At the DFT-PBEsol level, Ba2PtSi [R3m] shows a lowest optical-branch frequency at the BZ center (negative for an imaginary mode) of 60.38 cm^-1, a basal-plane ρ<sub>e</sub>-ph at 300 K of 64.59 μΩ·cm, a phonon-induced electrical resistivity in the c direction at 300 K of 130.2 μΩ·cm, an electron-phonon coupling parameter of 0.642 and an average distance an electron travels between collisions at 300 K of 5.732 nm.
At the r2SCAN+D3(BJ)-ATM level, KYS<sub>2</sub> [R-3m, rhombohedral] ((11-20) in-plane biaxial strain of +1%) shows a lowest optical-branch frequency at the BZ center (negative for an imaginary mode) of 104.8 cm^-1, a mean electronic dielectric constant ε<sub>∞</sub> of 4.422 and a mean long-wavelength refractive index of 2.103.
According to DFT-HSE06, ScAuAg [I4mm, tetragonal] (uniaxial strain ∥ [110]: -2%) has a lowest optical-branch frequency at the BZ center (negative for an imaginary mode) of 107.7 cm^-1.